DFT results

r2SCAN+U shifted to the HSE06 gap run on monoclinic LiCuMn2O6 (Cm) finished: calculated absorption onset energy minus bandgap = 0.07 eV, ideal solar conversion efficiency of a 0.5 micron thick PV cell without phonon-assisted absorption = 19.3 %
DFT-r2SCAN run on lutetium/aluminum arsenide (001) Schottky junction finished: interfacial energy = -2.26 J m-2